Q: What does DFT (r2SCAN) give for Co₇Ge₈TaTe₈ [P1]?
A: The magnetic moment is 0.00 μB per formula unit.

Q: What does rev-vdW-DF2 give for Ba₂NiWO₆ [Fm-3m] (remark: in its own antiferromagnetic order)?
A: The total magnetic moment is 0.00 μB/formula unit.

Task: estimate the DFT (r2SCAN) result for WCoRh₂ [Amm2].
Answer: magnetic moment 0.00 μB/formula unit

Q: What does DFT (r2SCAN) give for MnCu3Au3 [P63/m]?
A: The total magnetic moment is 0.00 μB per formula unit.

Task: estimate the DFT (r2SCAN) result for Y₃NiGa₁₀ [Pmmm].
Answer: net magnetic moment per f.u. 0.00 μB

Task: estimate the DFT (r2SCAN) result for UTa₄C₂N₃ [P6₃mc].
Answer: magnetic moment 0.00 μB/formula unit

Q: What does DFT (r2SCAN) give for BaNi₂Sn₂ [P4/nmm]?
A: The net moment per formula unit is 0.00 μB.

Task: estimate the DFT (PBEsol) result for Co₂Al [P-3m1].
Answer: net moment per formula unit 2.02 μB

Q: What does r²SCAN+U give for ZnFeSiO₄·H₂O [Cc]?
A: The magnetic moment is 0.00 μB/formula unit.

Task: estimate the DFT (PBE) result for Ti3Co3Ge2Si [P-62m].
Answer: total magnetic moment per formula unit 0.00 μB

Task: estimate the r²SCAN+rVV10 result for YInTeSe [R3m].
Answer: net magnetic moment 0.00 μB/formula unit

Q: What does vdW-DF2 give for VN₂F₄ [P-1] (remark: another spin order may be lower)?
A: The magnetic moment per formula unit is 1.00 μB.